Calculated properties

VPt3 (Pm-3m), (111) surface, ending in VPt3 over VPt3; r2SCAN meta-GGA; outer atoms move out from slab middle (V) -0.05 Å; outer atoms move out from slab middle (Pt) -0.02 Å